crystal  space group  case  method  result
Cs2S  Fm-3m  (110) surface  DFT (r2SCAN)  surface energy per unit area 0.20 J m-2
In4CuPdSc2  Amm2  -  DFT (r2SCAN)  Sc 3d partial density of states at the Fermi level per eV per Sc atom 0.81; Pd 4d partial density of states at the Fermi level per eV per Pd atom 0.11; Cu 3d partial density of states at the Fermi level per eV per Cu atom 0.083; In 5s partial density of states at the Fermi level per eV per In atom 0.025; In 5p partial density of states at the Fermi level per eV per In atom 0.20
Ga3Pt4YSr2  P-4m2  -  DFT (r2SCAN)  electric field gradient (EFG) Vzz at strontium nuclei 2.62 ×10²¹ V/m²; quadrupole asymmetry parameter for strontium 0.25; absolute value of eQV_zz/h at the strontium nucleus 19.3 MHz; highest-frequency Sr NQR line 3.20 MHz; electric field gradient (EFG) Vzz at yttrium nuclei 6.08 ×10²¹ V/m²; quadrupole asymmetry parameter for yttrium 0.00
R-3 Zn2SiO4(11-20) on R-3 ZnTiO3(10-14)  -  -  r²SCAN+rVV10 with HSE06 band edges  valence band offset (Zn2SiO4 relative to ZnTiO3) -0.26 eV; conduction band offset (Zn2SiO4 relative to ZnTiO3) -0.17 eV
K2Te (potassium telluride)  P4/nmm  -  DFT (PBEsol)  lowest ω_opt(Γ) (< 0 if imaginary) 43.60 cm⁻¹
NiPtSe4  C2/m  -  r²SCAN+D3(BJ)  density of states within about 0.2 eV of the Fermi energy 0.364 states/eV per atom
C18H8Cl2CuI2N2O2  P2_1/c  -  r²SCAN+rVV10  net magnetic moment μ 0.03 μB per atom
C9H7N5  P-1  -  hybrid DFT (HSE06)  calculated electronic band gap 4.65 eV
cubic ScPt(110)/high-temperature BaSiO3(001), fit 2  -  -  r²SCAN+rVV10  closest atomic contact across the interface 2.10 Å; interfacial dipole energy 2.82 eV
B2 NiAl  Pm-3m  +2.25% shear strain between [001] and [110]  PET-OMAD-S (machine-learned potential)  lowest ω_opt(Γ) (< 0 if imaginary) 281.8 cm⁻¹
PdLa  Cmcm  -  DFT (r2SCAN)  smallest principal value of the phonon-limited resistivity tensor at room temperature 17.43 micro-ohm cm
CdMn2UO6  R3  -  r²SCAN+U+rVV10  calculated smallest direct gap 1.22 eV
ordered Ga0.25Al0.75As(100) surface  P-43m  outermost layer Al (out of GaAl), subsurface 2 As, from the bulk band edges  DFT (r2SCAN)  conduction band minimum below the vacuum level 3.92 eV
MnRb2F5  P4/mmm  -  r²SCAN+U  maximum phonon frequency 614 cm⁻¹; frequency of the highest longitudinal optical (LO) mode at the Γ point 609 cm⁻¹; ⟨ωph⟩ 220 cm⁻¹; Debye temperature from the mean phonon frequency 422 K; width of the widest forbidden frequency range between phonon bands 37 cm⁻¹; vibrational zero-point energy 41.0 meV per atom
BaHf4P6O24  R-3  -  DFT (r2SCAN)  ab-plane hole mass 23 m0; m*h,∥c 18 m0
Al2PSb  I-42d  -0.8% uniaxial strain along [100]  DFT (PBEsol)  volume per atom 24.4 A^3/atom